* KTaV2O8 [Pnma]: DFT-r2SCAN calculated E_gap 3.2 eV
* In2AlGaN3As [Cm]: DFT (LDA) (remark: doubtful: it includes the strain energy of another functional's geometry) energy of mixing ΔE_mix (reference states: In₂Ga₂N₃As and In₂Al₂N₃As, both in space group Cm) 2.099 meV per atom
* AlRh₇ [#225]: DFT-PBEsol electronic density of states near the Fermi level (within about 0.2 eV) 0.956 states/eV per atom, G_VRH 152.7 GPa, Young's modulus E in the Hill approximation 386.4 GPa, single-crystal elastic constant C11 413.0 GPa, single-crystal elastic constant C12 205.2 GPa, single-crystal elastic constant C44 197.6 GPa
* a-W₂₅O₇₅, interstitial oxygen, mean over sites: DFT-HSE06 (remark: this method missed its lab check; a learned potential made the glass; often inside a band) +1 → 0 charge transition level above the valence band top, atoms fixed in the relaxed structure of charge state +1 3.86 eV, E_C − E_t, vertical transition +1 → 0 -0.11 eV
* NiRhGa2 [P4/mmm]: DFT-r2SCAN main component V_zz of the EFG tensor at Ga -0.36 ×10²¹ V/m², (V_xx − V_yy)/V_zz at the Ga site 0.00, magnitude of e²qQ/h at the Ga site 1.48 MHz, Ga NQR frequency ν_NQR (highest line) 0.739 MHz
* In₅P₂As₃ [#119], (100) surface, 4.2 Å film: DFT (LDA) CBM depth below vacuum 3.9 eV
* Hf3Te2 [I4/mmm]: PBEsol with spin–orbit coupling a-axis resistivity at 300 K 49 micro-ohm cm, electrical resistivity along the c axis at 300 K 170 micro-ohm cm
* Ca3IrAl3Ge2 [P-62m]: DFT-r2SCAN bulk resistivity times mean free path along the axis where the product is largest 20.8 ×10⁻¹⁶ Ω m²
* wurtzite ZnO [#186], pair made of a copper atom occupying a zinc lattice site and interstitial hydrogen: DFT-HSE06 (remark: shallow levels aren't counted) max. stable charge state 1 e, most negative thermodynamically stable charge state 0 e
* hexagonal graphite (C), at 300 K: r2SCAN+rVV10 median heat-carrier MFP 440 nm, median group speed of heat-conducting phonon modes 8.7 km s⁻¹, τ_median of heat-conducting phonons 10 ps
* calcium ferrite-type Al₂MgO₄, (001) surface, O-terminated, with O and Mg beneath: DFT-r2SCAN surface energy per unit area 1.2 J/m2; vs experimental value: Al2MgO4 (spinel, Fd-3m): mean surface energy = 1.8 J/m² (surface enthalpy, derived indirectly, oxide melt solution calorimetry)
* PdPmLaSe₃ [#11]: r2SCAN+rVV10 mean atomic volume 25 Å3/atom